Calculated properties

r2SCAN meta-GGA predicts that LiY3C (Pm-3m, #221) has a unit cell volume (5 atoms) of 123.9 Å³.
r2SCAN meta-GGA predicts that Pb2MgPuO8 (Cmmm, #65) has a unit cell volume of 326.4 Å³, a number of formula units Z of 2 and a volume per atom of 13.60 Å³.
DFT (PBEsol) predicts that Hf2WAl2Ga (C2/m, #12) has a unit cell volume (12 atoms) of 204.2 Å³ and a volume per atom of 17.02 Å³.
r2SCAN+rVV10 predicts that CsMnNpS3 (P2_1/m, #11) has a unit cell volume (12 atoms) of 354.2 Å³.
r2SCAN meta-GGA gives CsSmO2 (P6_3/mmc, #194) a cell volume (Z = 2) of 156.3 Å³.
r2SCAN meta-GGA gives AuInGeS4 (I-4) a cell volume V (14 atoms) of 337.5 Å³ and a volume per atom of 24.11 Å³.
PET-OMat-S (machine-learned potential) gives CsUAuSe3 (Cmcm, #63) a volume of the unit cell of 746.9 Å³ and a number of atoms in the cell of 24.
GFN1-xTB (tight binding) gives Ga2AlAs3 (P3m1, #156) a unit-cell volume (Z = 2) of 278.4 Å³.
MACE-MPA-0 (machine-learned potential) gives Nb3Ru (P4/mmm, #123) a unit cell volume (Z = 1) of 67.47 Å³ and a volume per atom of 16.87 Å³.
DFT (PBE) gives NaCl a cell volume V (Z = 4) of 184.4 Å³.
r2SCAN meta-GGA gives Cd2Hg2SeTe3 (Cm, #8) a conventional cell volume of 1083 Å³ and a number of formula units Z of 4.
HSE06 hybrid DFT gives PdAuIn (Imma, #74) a unit cell volume (12 atoms) of 250.7 Å³.
DFT (PBEsol) predicts that TcMn6Os (P-6m2, #187) has a volume of the unit cell of 90.16 Å³, a number of atoms in the cell of 8 and a volume per atom of 11.27 Å³.
r2SCAN meta-GGA predicts that Fe2S3 (Cc) has a unit cell volume of 425.8 Å³ and a number of formula units Z of 4.
DFT-LDA predicts that RhIrAl2 (P4/mmm, #123) has a volume of the conventional unit cell of 52.16 Å³ and a number of formula units Z of 1.
HSE06 hybrid DFT predicts that TaZn2 (I4/mmm, #139) has a unit cell volume (6 atoms) of 92.34 Å³.